r2SCAN predicts that Zn6Ag2Cu [Cmmm] has an E_form of 0.01 eV/atom.

r2SCAN gives Cu3Mg2P [P6_3/mmc] an E_form of -0.26 eV/atom.

PBEsol predicts that CuIr2Co2Fe3 [P4mm] (m/n superlattice, m = 1, n = 1) has an E_form of 0.05 eV/atom.

r²SCAN+rVV10 gives BiHf [P4/nmm] an E_form of -0.25 eV/atom.

r²SCAN+rVV10 gives Cs3CuBr5 [Ibam] an E_form of -1.51 eV/atom.

r2SCAN predicts that PdAu2Sn2Sb2 [C2/m] has an E_form of -0.21 eV/atom.

HSE06 predicts that AlGa3PAs3 [Amm2] has an E_form of -0.51 eV/atom.

r²SCAN+rVV10 predicts that AgCuCdSiTe4 [I-4] has an E_form of -0.19 eV/atom.